Simulation summary

MgCd$_{4}$Se$_{5}$ (I$\bar{4}$) | r²SCAN + SOC | intrinsic Seebeck coefficient at 900 K with DOS scattering -765 μV/K
Zn$_{2}$GeSiAs$_{4}$ (I$\bar{4}$) | HSE06 + SOC | intrinsic Seebeck coefficient at 900 K with DOS scattering -476 μV/K
KCuO$_{2}$ (potassium cuprate(III)) (Cmcm) | r²SCAN + SOC (remark: The undoped crystal's own electrons and holes change the coefficient by 10 μV/K or more up to 10¹⁸ per cm³ at 900 K, and the second set's often at heavier doping and lower temperature too. Those values hang on the gap, and on giving electrons and holes the same relaxation time. r2SCAN usually makes a gap too narrow. HSE06 gives these bands a gap of 2.97 eV) | intrinsic Seebeck coefficient at 600 K with DOS scattering -694 μV/K | intrinsic Seebeck coefficient at 900 K with DOS scattering -426 μV/K
Cd$_{2}$ZnTe$_{2}$Se (Cmc2$_{1}$) | r²SCAN + SOC | intrinsic Seebeck coefficient at 600 K with DOS scattering -983 μV/K | intrinsic Seebeck coefficient at 900 K with DOS scattering -657 μV/K
CaAu$_{2}$SnS$_{4}$ (I222) | r²SCAN + SOC | intrinsic Seebeck coefficient at 900 K with DOS scattering -348 μV/K
CsLaCdTe$_{3}$ (Cmcm) | r²SCAN + SOC | intrinsic Seebeck coefficient at 900 K with DOS scattering -190 μV/K
ErH3 (P-3c1) | r²SCAN + SOC (remark: The undoped crystal's own electrons and holes change the coefficient by 10 μV/K or more up to 10¹⁹ per cm³ at 300 K, up to 10²⁰ at 600 K and up to 10²⁰ at 900 K, and the second set's often at heavier doping and lower temperature too. Those values hang on the gap, and on giving electrons and holes the same relaxation time. r2SCAN can close a real gap. In the DFT code and without spin-orbit coupling, HSE06 gives these bands a gap of 0.15 eV) | intrinsic Seebeck coefficient at 300 K with DOS scattering 29 μV/K | intrinsic Seebeck coefficient at 600 K with DOS scattering 31 μV/K | intrinsic Seebeck coefficient at 900 K with DOS scattering 30 μV/K
Ge8Se7S (P-1) | HSE06 + SOC | intrinsic Seebeck coefficient at 900 K with DOS scattering -402 μV/K
Ca4SbPO (I4mm) | HSE06 + SOC | intrinsic Seebeck coefficient at 900 K with DOS scattering -663 μV/K
SrPtGe3 (I4mm) | r²SCAN + SOC (remark: The undoped crystal's own electrons and holes change the coefficient by 10 μV/K or more up to 10²¹ per cm³ at 300 K, up to 10²¹ at 600 K and up to 10²¹ at 900 K, and the second set's often at heavier doping and lower temperature too. Those values, of which some even have their sign reversed, hang on the overlap, and on giving electrons and holes the same relaxation time. HSE06 gives these bands no gap) | intrinsic Seebeck coefficient at 300 K with DOS scattering -3 μV/K | intrinsic Seebeck coefficient at 600 K with DOS scattering -3 μV/K | intrinsic Seebeck coefficient at 900 K with DOS scattering -6 μV/K
MgB$_{2}$C$_{2}$ (Cmce) | r²SCAN + SOC (remark: The undoped crystal's own electrons and holes change the coefficient by 10 μV/K or more up to 10¹⁸ per cm³ at 900 K, and the second set's often at heavier doping and lower temperature too. Those values hang on the gap, and on giving electrons and holes the same relaxation time. r2SCAN usually makes a gap too narrow. HSE06 gives these bands a gap of 1.85 eV) | intrinsic Seebeck coefficient at 600 K with DOS scattering -221 μV/K | intrinsic Seebeck coefficient at 900 K with DOS scattering -121 μV/K
BaAu$_{2}$Se$_{2}$ (I4$_{1}$/amd) | r²SCAN + SOC | intrinsic Seebeck coefficient at 900 K with DOS scattering -785 μV/K
WZ gallium arsenide | HSE06 + SOC | intrinsic Seebeck coefficient at 600 K with DOS scattering -995 μV/K | intrinsic Seebeck coefficient at 900 K with DOS scattering -662 μV/K
BiCuW$_{2}$O$_{8}$ (P$\bar{1}$) | HSE06 + SOC | intrinsic Seebeck coefficient at 900 K with DOS scattering -923 μV/K
Sb4Te3Se3 (Cm) | r²SCAN + SOC (remark: The undoped crystal's own electrons and holes change the coefficient by 10 μV/K or more up to 10¹⁸ per cm³ at 300 K, up to 10¹⁹ at 600 K and up to 10²⁰ at 900 K, and the second set's often at heavier doping and lower temperature too. Those values hang on the gap, and on giving electrons and holes the same relaxation time. r2SCAN usually makes a gap too narrow. HSE06 gives these bands a gap of 0.06 eV) | intrinsic Seebeck coefficient at 300 K with DOS scattering 20 μV/K | intrinsic Seebeck coefficient at 600 K with DOS scattering 2 μV/K | intrinsic Seebeck coefficient at 900 K with DOS scattering -8 μV/K
NbS$_{4}$ (C2/c) | r²SCAN + SOC (remark: The undoped crystal's own electrons and holes change the coefficient by 10 μV/K or more up to 10¹⁸ per cm³ at 900 K, and the second set's often at heavier doping and lower temperature too. Those values hang on the gap, and on giving electrons and holes the same relaxation time. r2SCAN usually makes a gap too narrow) | intrinsic Seebeck coefficient at 600 K with DOS scattering -170 μV/K | intrinsic Seebeck coefficient at 900 K with DOS scattering 114 μV/K
La$_{3}$WN$_{5}$ (I4/mcm) | r²SCAN + SOC (remark: The undoped crystal's own electrons and holes change the coefficient by 10 μV/K or more up to 10¹⁸ per cm³ at 900 K, and the second set's often at heavier doping and lower temperature too. Those values hang on the gap, and on giving electrons and holes the same relaxation time. r2SCAN usually makes a gap too narrow. HSE06 gives these bands a gap of 1.57 eV) | intrinsic Seebeck coefficient at 600 K with DOS scattering 218 μV/K | intrinsic Seebeck coefficient at 900 K with DOS scattering 162 μV/K
alpha-NaFeO2-type SrHfN$_{2}$ | r²SCAN + SOC (remark: The undoped crystal's own electrons and holes change the coefficient by 10 μV/K or more up to 10¹⁸ per cm³ at 600 K and up to 10¹⁹ at 900 K, and the second set's often at heavier doping and lower temperature too. Those values, of which some even have their sign reversed, hang on the gap, and on giving electrons and holes the same relaxation time. r2SCAN usually makes a gap too narrow. HSE06 gives these bands a gap of 1.13 eV) | intrinsic Seebeck coefficient at 300 K with DOS scattering -110 μV/K | intrinsic Seebeck coefficient at 600 K with DOS scattering -212 μV/K | intrinsic Seebeck coefficient at 900 K with DOS scattering -228 μV/K